Simulation summary

[r2SCAN] Cd24Zn7MnO32 [Cm]: volume = 15.1 A^3/atom
[r2SCAN] Pt2ZnGa3 [Pmc2_1]: unscreened plasma frequency = 4.91 eV, Fermi-surface rms average of v_F = 8.89 ×10⁵ m/s, resistivity–mean free path product (ρλ) = 19.3 ×10⁻¹⁶ Ω m², lowest free-carrier plasma energy = 3.78 eV, maximum plasma frequency = 6.37 eV, product of bulk resistivity and mean free path (ρ_0λ) along the optimal axis = 12.8 ×10⁻¹⁶ Ω m²
[r2SCAN+rVV10] La2SnO5 [P6_3/mmc]: volume = 16.8 A^3/atom
[r2SCAN] Rh6IrCu [C2/m]: Rh 4d orbital occupancy per atom = 8.2, E_F-referenced center of mass of the occupied Rh 4d partial DOS = -3.08 eV, Ir 5d orbital occupancy per atom = 7.8, E_F-referenced center of mass of the occupied Ir 5d partial DOS = -3.72 eV, Cu 3d orbital occupancy per atom = 9.7, E_F-referenced center of mass of the occupied Cu 3d partial DOS = -2.68 eV
[HSE06] K4PdO4 [I4/m]: max abs(m) in Pd atomic spheres = 0.70 Bohr magnetons, max abs(m) in O atomic spheres = 0.28 Bohr magnetons
[r2SCAN] La2Ir4GaSb3 [P-4m2]: size of the Ga NMR quadrupolar coupling C_Q = 18.6 MHz, highest zero-field quadrupole resonance frequency of the Ga nuclei = 9.32 MHz
[r2SCAN] FeCo2 [P4/mmm]: Fermi-level DOS projected onto Fe 3d orbitals (per eV per Fe atom) = 0.37, Fermi-level DOS projected onto Co 3d orbitals (per eV per Co atom) = 0.74
[G0W0@r2SCAN] gallium(III) telluride (Ga2Te3) [Cc]: calculated G0W0 band gap = 1.59 eV; vs expt.: Ga2Te3 (sphalerite, F-43m): band gap 1.35 eV (298 K)
[r2SCAN+DMFT at 600 K with a fixed double counting, paramagnetic] Cr2Ru3Al [P-3m1], double counting: fixed, bands: r2scan, kelvin: 600: PM-state E_gap (DMFT) = 0.0 eV, largest long-lived local moment along one axis in paramagnetic DMFT = 1.21 Bohr magnetons
[HSE06] Cs3TcH8 [I-42m]: calculated E_g^dir = 3.17 eV, calculated E_g (with SOC) = 3.18 eV
[r2SCAN + spin-orbit coupling] stannite-type copper zinc germanium selenide (remark: The undoped crystal's own electrons and holes change the coefficient by 10 μV/K or more up to 10¹⁹ per cm³ at 300 K, up to 10²⁰ at 600 K and up to 10²⁰ at 900 K, and the second set's often at heavier doping and lower temperature too. Those values, of which some even have their sign reversed, hang on the gap, and on giving electrons and holes the same relaxation time. r2SCAN usually makes a gap too narrow. HSE06 gives these bands a gap of 0.73 eV): intrinsic thermopower at 300 K = -108 uV/K, intrinsic thermopower at 600 K = -93 uV/K, intrinsic thermopower at 900 K = -73 uV/K
[r2SCAN] La3IrPt [C2/m]: G = 18 GPa, Young's modulus = 48 GPa
[r2SCAN+rVV10] Cs2KCu3P2 [R-3m]: principal EFG component V_zz at the P site = -0.188 ×10²¹ V/m², phosphorus electric field gradient (EFG) asymmetry parameter = 0.00
[r2SCAN] SrHfSi2O7 [P2_1/c]: principal EFG component V_zz at the Sr site = 5.06 ×10²¹ V/m², strontium electric field gradient (EFG) asymmetry parameter = 0.95, size of the Sr NMR quadrupolar coupling C_Q = 37.3 MHz, highest zero-field quadrupole resonance frequency of the Sr nuclei = 5.74 MHz, principal EFG component V_zz at the Hf site = -5.80 ×10²¹ V/m², hafnium electric field gradient (EFG) asymmetry parameter = 0.21
[r2SCAN] Pd9Cu3B5 [P-62m]: Pd–B nearest-neighbor distance = 2.19 Å, Pd–Cu nearest-neighbor distance = 2.51 Å
[r2SCAN+U] Cr2PaSbO8 [I-4m2]: principal EFG component V_zz at the Sb site = 4.57 ×10²¹ V/m², antimony electric field gradient (EFG) asymmetry parameter = 0.00, size of the Sb NMR quadrupolar coupling C_Q = 60.0 MHz, highest zero-field quadrupole resonance frequency of the Sb nuclei = 18.0 MHz